formula, space group, method, result
AlIn3N2As2, No. 6, PBE+D3(BJ), volume of the unit cell (8 atoms) 153.6 Å³
TaRuCoZn, No. 216, LDA, conventional cell volume (16 atoms) 208.9 Å³
ZrMoS4, P2/m, optB88-vdW, unit cell volume (6 atoms) 119.1 Å³
Ag2FeF6, No. 136, r²SCAN+U, unit-cell volume 254.3 Å³; number of atoms in the cell 18
CrGe2S3, No. 71, PBEsol, unit-cell volume (12 atoms) 212.5 Å³
Ge3Sn, R3m, PBEsol, unit cell volume (hexagonal axes) 308.8 Å³; number of atoms in the cell 12
Hg2SeS, No. 65, PBEsol, cell volume V 455.8 Å³; number of formula units Z 4
NiAg4Al5, No. 156, PET-OMat-S (machine-learned potential), unit cell volume 160.9 Å³; number of formula units Z 1
LaZn2Ga3, P6/mmm, HSE06, cell volume V (6 atoms) 116.2 Å³
ilmenite-type zinc metagermanate, -, r2SCAN, unit cell volume (hexagonal axes) 295.9 Å³; number of atoms in the cell 30
Tl2Hg3Te4, C2/c, HSE06, unit cell volume (36 atoms) 1239 Å³
CrPd12Ag3, No. 123, r2SCAN, conventional cell volume (Z = 1) 244.0 Å³
Cs2NaScH6, No. 225, PET-MAD-S 1.6 (machine-learned potential), conventional cell volume 718.4 Å³; number of atoms in the cell 40
Ag4Al5, No. 2, MACE-MPA-0 (machine-learned potential), cell volume V 149.8 Å³; number of formula units Z 1
CdSn2Br6, No. 12, LDA, unit cell volume (18 atoms) 506.9 Å³; volume per atom 28.16 Å³
calcium dicarbide-III, No. 12, r²SCAN+rVV10, unit-cell volume (12 atoms) 191.5 Å³; volume per atom 15.96 Å³
ordered In0.2Al0.8P, No. 82, r2SCAN, unit cell volume 429.1 Å³; number of atoms in the cell 20
Pd2AuSn2, No. 164, HISS+SOC, cell volume V (5 atoms) 97.12 Å³; volume per atom 19.42 Å³
Sc2SbO2, I4/mmm, r2SCAN, conventional cell volume (Z = 2) 165.4 Å³; volume per atom 16.54 Å³
LiTaOsGe, No. 216, SCAN, cell volume V 222.5 Å³; number of atoms in the cell 16; volume per atom 13.91 Å³
Ca6MgAg2, No. 71, r2SCAN, cell volume V 1185 Å³; number of atoms in the cell 36
B4CO4, No. 9, r2SCAN, cell volume 242.6 Å³; number of formula units Z 4
TiS, P-6m2, r2SCAN, cell volume (2 atoms) 29.82 Å³
C9H8N12O8, No. 2, r²SCAN+rVV10, unit cell volume 749.6 Å³; number of formula units Z 2
Ti2Mo, No. 139, LDA, unit-cell volume (Z = 2) 92.49 Å³
Na2Se2 (disodium diselenide), No. 194, r²SCAN+rVV10, unit cell volume (8 atoms) 196.6 Å³
NaSnF5, No. 15, r2SCAN, volume of the conventional unit cell (28 atoms) 430.6 Å³
Zn3As2 (trizinc diarsenide), No. 224, PET-OMAD-S (machine-learned potential), volume of the conventional unit cell 199.6 Å³; number of atoms in the cell 10
hexagonal diamond Si, P63/mmc, GFN1-xTB (tight binding), conventional cell volume 88.10 Å³; number of atoms in the cell 4
Pt3Bi4, C2/m, r²SCAN+rVV10, unit-cell volume (14 atoms) 343.4 Å³
LiSb3O4Cl2, No. 38, r2SCAN, conventional cell volume 330.8 Å³; number of formula units Z 2
Zn3Si, No. 194, MACE-MPA-0 (machine-learned potential), conventional cell volume 123.8 Å³; number of atoms in the cell 8